Sc3Ni6Ge2 (space group Im-3m) was studied in DFT (r2SCAN), where its real part of the dielectric constant at a wavelength of 633 nm equals -14 and its imaginary permittivity ε″ at 633 nm equals 30.
Within DFT (r2SCAN), Bi on GaP(110) is found to have an interfacial energy per unit area (γ_int) of 0.808 J/m2.
Within DFT (r2SCAN), Sc4ZnGaAl2 (space group R-3m) is found to have a principal component of the electric field gradient at the zinc site of 0.15 ×10²¹ V/m², an asymmetry parameter η of the Zn EFG tensor of 0.00, a size of the Zn NMR quadrupolar coupling CQ of 0.453 MHz, a highest Zn NQR frequency of 0.136 MHz, a principal component of the electric field gradient at the gallium site of -0.24 ×10²¹ V/m² and an asymmetry parameter η of the Ga EFG tensor of 0.00.
Within r²SCAN+rVV10, Y4As2PTe (space group P2/m) is found to have a partial DOS of Y 4d states at EF per eV and Y atom of 0.34, a partial DOS of As 4s states at EF per eV and As atom of 0.002, a partial DOS of As 4p states at EF per eV and As atom of 0.062, a partial DOS of P 3p states at EF per eV and P atom of 0.061, a partial DOS of Te 5s states at EF per eV and Te atom of 0.002 and a partial DOS of Te 5p states at EF per eV and Te atom of 0.059.
NbW2S4Te2 (space group Cm) (at 3 GPa) was studied in HISS, where its theoretical band-gap energy equals 0.00 eV.
FeP2O7 (space group Cc) was studied in hybrid DFT (HSE06), where its theoretical band-gap energy equals 2.16 eV.
PbS(100) [Fm-3m] grown on NaI(100) [Fm-3m] was studied in r²SCAN+rVV10, where its W_sep equals 0.28 J/m2, its smallest cross-interface atomic separation equals 3.03 Å and its interface dipole equals 0.07 eV.
MoPtSe2Te2 (space group P-3m1) was studied in r²SCAN+rVV10, where its average volume per atom equals 24.0 Å3/atom.